Computed values

formula & space group & method & remark & result \\
\hline
LiRaCl3 & R-3c & DFT-PBEsol & - & total magnetic moment per formula unit 0.00 μB \\
orthorhombic LaGaO3 & Pnma & r²SCAN+rVV10 & - & total magnetic moment 0.00 μB per formula unit \\
Sm6ReO12 & R-3 & DFT (r2SCAN) & 4f moments left out; the magnetic order is undecided & total spin moment 1.00 μB/formula unit \\
CrVF8 & C2/m & r²SCAN+U+rVV10 & - & total spin moment per formula unit 1.0 μB \\
Co3 Fe1 & P4/mmm, no. 123 & DFT (r2SCAN) & - & magnetic moment 8.6 μB/formula unit \\
alpha-MgSO$_4$ & - & DFT-PBE & - & magnetic moment per formula unit 0.00 μB \\
Ag1 In1 S4 Zr1 & Imma, no. 74 & DFT-PBEsol & - & magnetic moment per formula unit 0.00 μB \\
Zr4TiSiSb2 & I4/mcm & DFT (r2SCAN) & the magnetic order is undecided & net magnetic moment 0.00 μB per formula unit \\
Cr1 N3 Ti2 & C2/m, no. 12 & DFT-PBEsol & other calculations of this phase find no net moment & total magnetic moment per formula unit 1.25 μB \\
Cs3Sb & P63/m & DFT-PBE & - & total spin moment 0.00 μB per formula unit \\
Gd2 Li11 Pb5 & P$\bar{3}$m1, no. 164 & PBE+U & another spin order may be lower & net magnetic moment 14.8 μB/formula unit \\
In1 La2 Ni16 & R3m, no. 160 & DFT (r2SCAN) & - & total magnetic moment 6.33 μB per formula unit \\
Ti4RuSi3 & I4/mcm & DFT-PBE & - & net moment per formula unit 0.00 μB \\
Au1 V1 & P4/nmm, no. 129 & r²SCAN+SOC & other calculations of this phase find no net moment & magnetic moment 0.88 μB per formula unit \\
AlSiTe & R-3m & hybrid DFT (HSE06) & - & net moment 0.00 μB/formula unit \\
Au1 Fe2 Rh1 & C2/m, no. 12 & vdW-DF-cx & another spin order may be lower & net moment 6.75 μB/formula unit \\
orthorhombic Ni$_4$Nb$_2$O$_9$ & Pbcn, no. 60 & r²SCAN+U & - & net moment 0.00 μB/formula unit \\
F5 Fe1 Hg1 & Immm, no. 71 & r²SCAN+U & - & net moment 0.00 μB/formula unit \\
Mg1 Mn1 Se2 & P$\bar{4}$m2, no. 115 & SCAN+rVV10 & other calculations of this phase find no net moment & magnetic moment per formula unit 5.0 μB \\
Al1 La2 O4 & P6$_3$/mmc, no. 194 & DFT (r2SCAN) & - & magnetic moment 0.00 μB/formula unit \\
MnNiC2O6 & R-3 & optB88-vdW+U & - & magnetic moment 3.0 μB/formula unit \\
Ba1 Ni1 P1 & Pnma, no. 62 & DFT (r2SCAN) & - & net magnetic moment 0.00 μB/formula unit \\
O18 Os7 Ra2 & P$\bar{1}$, no. 2 & DFT (r2SCAN) & - & total spin moment 1.26 μB per formula unit \\
Pr1 S3 Tl3 & R$\bar{3}$, no. 148 & hybrid DFT (HSE06) & 4f moments left out & net magnetic moment 0.00 μB per formula unit \\